DFT results

Tl₂Cr₂US₆ (space group #12) | DFT (r2SCAN) | hole effective mass along a: 1.8 m0 | b-axis hole effective mass: 6.6 m0
C7H7Br (space group P21) | r2SCAN+rVV10 | b-axis hole effective mass: 0.91 m0 | hole effective mass along a: 0.92 m0
TlBiCoCl₆ (space group #149) | r2SCAN+U+rVV10 | hole effective mass in the ab plane: 1.4 m0 | hole effective mass along [001]: 0.65 m0
LaMgON (space group #26) | DFT (r2SCAN) | hole effective mass along [001]: 0.38 m0 | hole effective mass along a: 9.0 m0 | b-axis hole effective mass: 28 m0
C₂₂H₁₂S₄ (space group #15) | r2SCAN+rVV10 | hole effective mass at 4° from the c axis: 6.9 m0 | b-axis hole effective mass: 9.3 m0 | effective mass of holes at 4° to the bc-plane normal: 18 m0
Si(SeO3)2 (space group P21/c) | DFT (r2SCAN) | b-axis hole effective mass: 3.1 m0 | effective hole mass along a direction tilted 9° from the normal to the a–b plane: 7.6 m0 | valence-band hole effective mass at an angle of 9° to a: 9.2 m0
Rb₂PdS₂ (space group #71) | r2SCAN+rVV10 | hole effective mass along a: 0.74 m0 | b-axis hole effective mass: 1.7 m0 | hole effective mass along [001]: 15 m0
NaCuPtO4 (space group Imma) | DFT (r2SCAN) | hole effective mass along a: 0.81 m0 | hole effective mass along [001]: 4.6 m0 | b-axis hole effective mass: 4.8 m0
K₃NaCe₃S₈ (space group #166) | r2SCAN+rVV10 | hole effective mass in the ab plane: 5.1 m0 | hole effective mass along [001]: 8.7 m0
CsHgAsCl₆ (space group #149) | r2SCAN+rVV10 | hole effective mass in the ab plane: 26 m0 | hole effective mass along [001]: 6.6 m0
NaCuRe₂O₈ (space group #12) | DFT (r2SCAN) | b-axis hole effective mass: 1.2 m0
TlCuScCl6 (space group C2) | r2SCAN+rVV10 | hole effective mass at 16° from [10−1]: 2.7 m0 | hole effective mass at 16° from [101]: 4.7 m0 | b-axis hole effective mass: 7.0 m0
NaZn2GaSe4 (space group I-42m) | r2SCAN+rVV10 | hole effective mass in the ab plane: 0.94 m0 | hole effective mass along [001]: 0.66 m0
BaAgScTe₃ (space group #11) | r2SCAN+rVV10 | b-axis hole effective mass: 0.21 m0 | hole effective mass at 16° from [101]: 0.72 m0 | hole effective mass at 9° from [10−1]: 1.4 m0
MgReF₆ (space group #148) | DFT (r2SCAN) | hole effective mass in the ab plane: 16 m0 | hole effective mass along [001]: 8.6 m0
Sr₂Si₂O₅(OH)₂·H₂O (space group #43) | DFT (r2SCAN) | hole effective mass along a: 5.7 m0 | hole effective mass along [001]: 7.9 m0 | b-axis hole effective mass: 12 m0
BaMnF5 (space group P212121) | r2SCAN+U | b-axis hole effective mass: 4.7 m0 | hole effective mass along a: 4.9 m0 | hole effective mass along [001]: 5.6 m0
In3SbTe6 (space group P21/m) | r2SCAN+rVV10 | b-axis hole effective mass: 0.32 m0 | effective mass of holes at 14° to the bc-plane normal: 0.46 m0 | hole effective mass at 14° from the c axis: 1.6 m0
Bi₂GeO₅ (space group #8) | DFT (r2SCAN) | b-axis hole effective mass: 1.9 m0 | valence-band hole effective mass at an angle of 7° to a: 2.4 m0 | effective hole mass along a direction tilted 7° from the normal to the a–b plane: 7.0 m0
C₂₄H₂₆N₄O₆S₂ (space group #2) | r2SCAN+rVV10 | b-axis hole effective mass: 0.74 m0
K₄TiO₄ (space group #2) | DFT (r2SCAN) | m_h* (14° from b): 7.7 m0 | effective mass of holes at 15° to the bc-plane normal: 12 m0 | hole effective mass at 15° from the c axis: 24 m0
Ba₃PrInS₆ (space group #167) | r2SCAN+rVV10 | hole effective mass in the ab plane: 2.0 m0 | hole effective mass along [001]: 3.4 m0
Cs₂PdPu₃O₁₂ (space group #12) | DFT (r2SCAN) | hole effective mass along a: 0.14 m0 | b-axis hole effective mass: 0.60 m0 | hole effective mass perpendicular to the ab plane: 18 m0
RbPdPS4 (space group I4/mcm) | r2SCAN+rVV10 | hole effective mass in the ab plane: 6.0 m0 | hole effective mass along [001]: 1.1 m0